First-principles data

Calculations on the W-Rh compound WRh (P4/mmm) with PBEsol+DMFT yield an electronic specific heat coefficient C_el/T of 2.334 mJ/(mol K²). With r²SCAN, we obtain for Na11Li5Ba14N6 (sodium lithium barium nitride) (F-43m) a formation energy relative to the convex hull of 31 meV atom⁻¹, a cohesive energy per atom of 2.44 eV/atom, a DOS at the Fermi level of 0.46 per eV per atom, an unenhanced Sommerfeld coefficient γ of 39.2 mJ/(mol K²) and a volumetric mass density of 2.68 g/cm^3. Calculations on Ba2RhN2 (barium rhodium nitride) (I4/mmm) with r²SCAN yield a formation energy relative to the convex hull of 101 meV atom⁻¹, a cohesive energy per atom of 4.35 eV/atom, a DOS at the Fermi level of 0.68 per eV per atom, an unenhanced Sommerfeld coefficient γ of 7.95 mJ/(mol K²) and a volumetric mass density of 6.01 g/cm^3. Calculations on the Nb-Pt-Ga compound Nb3Pt4Ga2 (C2/m) with r²SCAN yield a formation energy relative to the convex hull of 0.0 meV atom⁻¹, a cohesive energy per atom of 6.05 eV/atom, a DOS at the Fermi level of 0.31 per eV per atom, an unenhanced Sommerfeld coefficient γ of 6.66 mJ/(mol K²), a volumetric mass density of 14.13 g/cm^3 and a SOC-corrected formation energy of -0.738 eV/atom. With r²SCAN, we obtain for AgAu5Si (silver gold silicide) (P4/mmm) a formation energy relative to the convex hull of 6 meV atom⁻¹, a cohesive energy per atom of 3.56 eV/atom, a DOS at the Fermi level of 0.29 per eV per atom, an unenhanced Sommerfeld coefficient γ of 4.76 mJ/(mol K²), a volumetric mass density of 15.14 g/cm^3 and a SOC-corrected formation energy of -0.041 eV/atom. With r²SCAN, we obtain for Ti2N (titanium nitride) (P-3m1) a formation energy relative to the convex hull of 31 meV atom⁻¹, a cohesive energy per atom of 6.15 eV/atom, a DOS at the Fermi level of 0.75 per eV per atom, an unenhanced Sommerfeld coefficient γ of 5.34 mJ/(mol K²) and a volumetric mass density of 4.93 g/cm^3. Experimentally, Ti2N (P42/mnm) has a density of 4.913 g/cm³ (X-ray density). Calculations on VSTe (P3m1) (same cell size and shape as SnSTe) with PBEsol+DMFT yield an electronic specific heat coefficient C_el/T of 52.47 mJ/(mol K²). With PBEsol+DMFT, we obtain for CoAgAl5 (R3m) an electronic specific heat coefficient C_el/T of 13.909 mJ/(mol K²). With PBEsol+DMFT, we obtain for Ru8Ag (I4/mmm) (on the lattice of Ni8Ag) an electronic specific heat coefficient C_el/T of 16.398 mJ/(mol K²). With r²SCAN, we obtain for MgB (magnesium boride) (R-3m) a standard entropy at 298.15 K of 29.50 J/(mol K). With r²SCAN, we obtain for Mn5Rh6As (Immm) a formation energy relative to the convex hull of 0.0 meV atom⁻¹, a cohesive energy per atom of 4.79 eV/atom, a DOS at the Fermi level of 0.51 per eV per atom, an unenhanced Sommerfeld coefficient γ of 14.3 mJ/(mol K²) and a volumetric mass density of 9.60 g/cm^3. Calculations on HfTiNS (R3m) with PBEsol+DMFT yield an electronic specific heat coefficient C_el/T of 7.620 mJ/(mol K²). Calculations on the Lu-Pd-In compound Lu5Pd2In4 (Pbam) with r²SCAN yield a formation energy relative to the convex hull of 0.0 meV atom⁻¹, a cohesive energy per atom of 4.33 eV/atom, a DOS at the Fermi level of 0.50 per eV per atom, an unenhanced Sommerfeld coefficient γ of 12.9 mJ/(mol K²) and a volumetric mass density of 10.21 g/cm^3. Calculations on the Sc-Hf-Zn compound Sc2HfZn3 (P-3m1) with r²SCAN yield a formation energy relative to the convex hull of 27 meV atom⁻¹, a cohesive energy per atom of 3.47 eV/atom, a DOS at the Fermi level of 0.69 per eV per atom, an unenhanced Sommerfeld coefficient γ of 9.84 mJ/(mol K²), a volumetric mass density of 7.08 g/cm^3 and a SOC-corrected formation energy of -0.329 eV/atom. With r²SCAN+rVV10, we obtain for Y4TeSe3 (P63/mmc) a formation energy relative to the convex hull of 5 meV atom⁻¹, a cohesive energy per atom of 5.44 eV/atom, a DOS at the Fermi level of 0.37 per eV per atom, an unenhanced Sommerfeld coefficient γ of 6.96 mJ/(mol K²), a volumetric mass density of 6.00 g/cm^3 and a SOC-corrected formation energy of -1.937 eV/atom. Calculations on the V-Rh-Pt compound V2RhPt5 (Pbam) with r²SCAN yield a formation energy relative to the convex hull of 0.0 meV atom⁻¹, a cohesive energy per atom of 5.91 eV/atom, a DOS at the Fermi level of 0.92 per eV per atom, an unenhanced Sommerfeld coefficient γ of 17.36 mJ/(mol K²), a volumetric mass density of 16.81 g/cm^3 and a SOC-corrected formation energy of -0.504 eV/atom. Calculations on the Fe-Co-Ga-Al compound FeCoGaAl (Pmmm) with r²SCAN yield a formation energy relative to the convex hull of 119 meV atom⁻¹, a cohesive energy per atom of 4.16 eV/atom, a DOS at the Fermi level of 0.41 per eV per atom, an unenhanced Sommerfeld coefficient γ of 3.88 mJ/(mol K²) and a volumetric mass density of 7.33 g/cm^3. Calculations on Mg2NiN2 (C2/m) with PBEsol+DMFT yield an electronic specific heat coefficient C_el/T of 0.495 mJ/(mol K²). Calculations on the Ba-Pd-Au compound Ba5PdAu4 (P4/mmm) with r²SCAN yield a formation energy relative to the convex hull of 33 meV atom⁻¹, a cohesive energy per atom of 3.52 eV/atom, a DOS at the Fermi level of 0.74 per eV per atom, an unenhanced Sommerfeld coefficient γ of 17.5 mJ/(mol K²), a volumetric mass density of 8.46 g/cm^3 and a SOC-corrected formation energy of -0.705 eV/atom. Calculations on the Ba-Pt-Zn compound BaPtZn2 (R-3m) with r²SCAN yield a formation energy relative to the convex hull of 13 meV atom⁻¹, a cohesive energy per atom of 3.25 eV/atom, a DOS at the Fermi level of 0.46 per eV per atom, an unenhanced Sommerfeld coefficient γ of 4.32 mJ/(mol K²), a volumetric mass density of 8.07 g/cm^3 and a SOC-corrected formation energy of -0.574 eV/atom. Calculations on La3Zn2Ge4 (lanthanum zinc germanide) (C2/m) with r²SCAN yield a formation energy relative to the convex hull of 53 meV atom⁻¹, a cohesive energy per atom of 4.12 eV/atom, a DOS at the Fermi level of 0.33 per eV per atom, an unenhanced Sommerfeld coefficient γ of 7.11 mJ/(mol K²) and a volumetric mass density of 6.76 g/cm^3. Calculations on K2U2HfS6 (C2/m) with r²SCAN+rVV10 yield a formation energy relative to the convex hull of 33 meV atom⁻¹, a cohesive energy per atom of 5.33 eV/atom, a DOS at the Fermi level of 0.08 per eV per atom, an unenhanced Sommerfeld coefficient γ of 2.0 mJ/(mol K²), a volumetric mass density of 5.11 g/cm^3 and a SOC-corrected formation energy of -1.770 eV/atom. With r²SCAN, we obtain for the Y-Pt-In compound YPt4In6 (I-42m) a formation energy relative to the convex hull of 53 meV atom⁻¹, a cohesive energy per atom of 4.46 eV/atom, a DOS at the Fermi level of 0.18 per eV per atom, an unenhanced Sommerfeld coefficient γ of 4.7 mJ/(mol K²), a volumetric mass density of 10.67 g/cm^3 and a SOC-corrected formation energy of -0.692 eV/atom. With r²SCAN+rVV10, we obtain for Ca3Ce2UAs6 (calcium cerium uranium arsenide) (C2/m) a formation energy relative to the convex hull of 3 meV atom⁻¹, a cohesive energy per atom of 4.76 eV/atom, a DOS at the Fermi level of 0.89 per eV per atom, an unenhanced Sommerfeld coefficient γ of 25.1 mJ/(mol K²), a volumetric mass density of 5.74 g/cm^3 and a SOC-corrected formation energy of -1.457 eV/atom.